r2SCAN+U gives Lu₂Co(SO₄)₂(TeO₃)₂ (P-1, #2) a G of 28.3 GPa, an elastic modulus of 70.1 GPa, a Poisson's ratio ν of 0.24, a ρ_calc of 5.31 g cm⁻³, a modulus of hydrostatic compression of 38.4 GPa and an AU of 1.6.
r2SCAN+rVV10 predicts that Cs2NbI4F2 (I4/mmm) has a magnitude of the spin contribution to the niobium magnetic moment in the presence of SOC of 0.39 Bohr magnetons.
DFT-r2SCAN predicts that Lu₂MgS₄(210) surface (Pnma, #62) has a surface energy γ of 0.8 J m⁻².
r2SCAN+rVV10 gives Na₇Al₃O₈ (P-1, #2) a G of 40 GPa and an elastic modulus of 100 GPa.
DFT-r2SCAN predicts that Y₄Au₂Zn (R-3m, #166) has a volume of 25 A^3/atom.
r2SCAN with HSE06 band edges predicts that gallium-site magnesium (Mg_{Ga}) in In₃GaN₄ (Cm, #8) (chemical potential limit: equilibrium with host decomposition phases) has an E_f(q = 0, EF = E_VBM) of 1.29 eV and an E_f(q = -1, EF = E_VBM) of 1.35 eV.
r2SCAN+rVV10 gives cyclopentadienylzirconium tribromide (P-1, #2) an elastic modulus c24 of -2.7 GPa, an elastic modulus c25 of 0.6 GPa, an elastic modulus c26 of -0.3 GPa, an elastic modulus c34 of 4.6 GPa, an elastic modulus c35 of -1.8 GPa and an elastic modulus c36 of 2.4 GPa.
DFT-HSE06 gives Fr2NaRuF6 (Fm-3m) a largest magnitude of the magnetisation integrated over one Ru-centred atomic sphere of 0.66 Bohr magnetons.
r2SCAN+SOC gives free carriers (electrons) in Sr₂Al₂SiO₇ (P2₁, #4) a maximum PF/τ at 300 K of 2.8 ×10¹⁰ W/(m K² s), a maximum PF/τ at 600 K of 7.7 ×10¹⁰ W/(m K² s) and a maximum PF/τ at 900 K of 14 ×10¹⁰ W/(m K² s).
DFT-r2SCAN gives monoclinic SiP2O7 (P21/c) a √⟨u_a²⟩ of O at 298 K of 0.078 angstrom, a b-axis RMS displacement of O at 298 K of 0.078 angstrom and a root mean square atomic displacement (O, ∥ c, 298 K) of 0.079 angstrom.
DFT-r2SCAN predicts that Sr₂CuZrS₅ (Cmc2₁, #36) has an electric field gradient (EFG) Vzz at copper nuclei of -3.81 ×10²¹ V/m², a η of the EFG at Cu of 0.56, an abs(CQ) for Cu of 20.3 MHz, a highest ν_NQR(Cu) of 10.7 MHz, an electric field gradient (EFG) Vzz at zirconium nuclei of -4.83 ×10²¹ V/m² and a η of the EFG at Zr of 0.45.
DFT-r2SCAN predicts that Ba2ZnH6 (P-3m1) (+1.2% biaxial strain in the (0001) plane) has a lowest zone-center optical phonon frequency (negative if imaginary) of 96.46 cm^-1, an ε∞ (isotropic average) of 5.208, an orientationally averaged refractive index in the long-wavelength limit of 2.282 and a birefringence (ne − no) of -0.085.
DD-PBE0 gives RbSc₂Br₇ (Cmmm, #65) a calculated band gap Eg of 3.7 eV.
DFT-r2SCAN predicts that Tm₆Ni₂Ga(100) surface (Immm, #71) (Tm-terminated, with Tm and Tm₂Ni₂Ga beneath) has a work function φ of 2.9 eV.
HSE06+SOC predicts that Sr₃InP₃ (Pnma, #62) has a relaxation-time-normalized electrical conductivity of the undoped crystal at 900 K of 0.0011 ×10¹⁸ per Ω m s.
DFT-r2SCAN predicts that Na₃Sr₃P₂Sb (P-62m, #189) has a directionally averaged hole effective mass (harmonic mean) of 0.432 m₀.
DFT-r2SCAN predicts that Sr₄Hf₃SnO₁₂(001) surface (P-1, #2) (terminated by 2 O, with HfSn beneath, from the bulk band edges) has a VBM depth below vacuum of 6.1 eV.
DFT-r2SCAN predicts that silver selenate (Fddd, #70) has a total (electronic + ionic) dielectric constant of 10.
DFT-r2SCAN predicts that V3CrRu4 (Pmmm) has a per-atom electron population of the occupied V(3d) states of 3.7, an occupied V 3d band centre relative to EF of -2.81 eV, a per-atom electron population of the occupied Cr(3d) states of 4.9, an occupied Cr 3d band centre relative to EF of -2.24 eV, a per-atom electron population of the occupied Ru(4d) states of 7.3 and an occupied Ru 4d band centre relative to EF of -3.44 eV.
DFT (LDA) predicts that TiRhCoCu (F-43m, #216) has a net magnetic moment μ of 0.1 μB per atom.
r2SCAN+rVV10 predicts that thallium antimony telluride (P2₁/c, #14) (temperature: 300) has a κL along c at 300 K (r2SCAN-BTE) of 0.42 W/(m·K). In experiments on TlSbTe2 (α-NaFeO2 type, R-3m), the thermal conductivity is 0.6 W/(m K) (lattice part).
DFT-r2SCAN predicts that MnCo₃ (I4/mmm, #139) has a mean net atomic charge of Mn from Bader analysis of 0.49 e and a mean net atomic charge of Co from Bader analysis of -0.16 e.
DFT-PBEsol gives Al₃NP₂ (P-4m2, #115) (uniaxial strain ε = +3% along [001]) (remark: without LO-TO splitting) a highest phonon wavenumber at q = 0 (without LO–TO splitting) of 580 cm^-1.
DFT-r2SCAN predicts that MnCo3Pt4 (Pmma) has a local magnetic moment on Mn of 3.80 Bohr magnetons.